Computed values

Task: estimate the DFT-PBEsol result for Ti2SiGe [Pmmm, No. 47].
Answer: unit cell volume 59.41 Å³ and number of formula units Z 1

Q: What does DFT-HSE06 give for CuInSnSe4 [Imma, No. 74]?
A: The unit cell volume is 678.6 Å³, the number of atoms in the cell is 28 and the volume per atom is 24.23 Å³.

Task: estimate the DFT-PBEsol result for SrCa4CdSe6 [C2/m, No. 12].
Answer: cell volume (24 atoms) 613.5 Å³

Task: estimate the DFT-r2SCAN result for TaRh3 [P6_3/mmc, No. 194].
Answer: unit cell volume (8 atoms) 115.4 Å³ and volume per atom 14.43 Å³

Task: estimate the OFR2 result for CsRb3Tl2Ag2Te4 [Pm, No. 6].
Answer: unit cell volume 448.7 Å³ and number of atoms in the cell 12

Task: estimate the DFT-PBE result for TaMo4 [Fmmm, No. 69].
Answer: cell volume (Z = 4) 324.8 Å³

Q: What does DFT (LDA) give for Ti4Ru [R-3m, No. 166]?
A: The unit cell volume (hexagonal axes) is 224.2 Å³ and the number of formula units Z is 3.

Task: estimate the EAM (force field) result for Ta5Mo3 [Pmm2, No. 25].
Answer: volume of the conventional unit cell 135.8 Å³, number of formula units Z 1 and volume per atom 16.97 Å³

Task: estimate the DFT-PBE result for Tl2PdCl4 [P4/mmm, No. 123].
Answer: unit cell volume (Z = 1) 226.3 Å³ and volume per atom 32.33 Å³

Task: estimate the DFT-PBEsol result for In3SeS3 [R3m, No. 160].
Answer: cell volume V (hexagonal axes, Z = 3) 479.4 Å³

Q: What does PET-MAD-S 1.6 (machine-learned potential) give for Sn2Au4SbBi [I4/mmm]?
A: The conventional cell volume (Z = 2) is 382.8 Å³.

Task: estimate the DFT-PBEsol result for In5GaAs6 [C222, No. 21].
Answer: unit cell volume 653.3 Å³ and number of formula units Z 2

Q: What does DFT-r2SCAN give for SrPrCo4P4 [P4/mmm, No. 123]?
A: The cell volume is 160.1 Å³ and the number of atoms in the cell is 10.

Q: What does PET-OMat-S (machine-learned potential) give for ordered ZnS0.6Se0.4 [R3m, No. 160]?
A: The volume of the conventional unit cell (hexagonal axes, 30 atoms) is 646.3 Å³ and the volume per atom is 21.54 Å³.

Q: What does PET-OMAD-S (machine-learned potential) give for LaRh4Ge2 [P4_2/mnm, No. 136]?
A: The unit cell volume (14 atoms) is 230.5 Å³.

Q: What does DFT-r2SCAN give for ScAg2Cd [Fm-3m]?
A: The volume of the unit cell is 302.4 Å³ and the number of atoms in the cell is 16.

Task: estimate the DFT (LDA) result for calcium magnesium silicide [P4/nmm, No. 129].
Answer: unit cell volume (Z = 2) 132.2 Å³

Q: What does DFT-HSE06 give for RbLiCu2Br4 [I222]?
A: The conventional cell volume is 501.2 Å³ and the number of formula units Z is 2.

Task: estimate the DFT-PBEsol result for MgAuB4 [P6/mmm, No. 191].
Answer: volume of the unit cell (6 atoms) 58.58 Å³

Task: estimate the DFT-r2SCAN result for Hf2N2Te [P-3m1, No. 164].
Answer: unit cell volume 81.75 Å³ and number of formula units Z 1

Q: What does DFT (LDA) give for BN [P-6m2]?
A: The volume of the conventional unit cell is 34.45 Å³, the number of formula units Z is 2 and the volume per atom is 8.611 Å³.

Task: estimate the DFT-r2SCAN result for Nb2AgC [P6_3/mmc, No. 194].
Answer: unit cell volume (8 atoms) 121.4 Å³

Q: What does DFT-PBE give for A15 Nb3Ga?
A: The cell volume V is 139.1 Å³ and the number of formula units Z is 2.

Task: estimate the PET-OMAD-S (machine-learned potential) result for Pb6S5Se [P-3m1, No. 164].
Answer: unit-cell volume (Z = 1) 314.0 Å³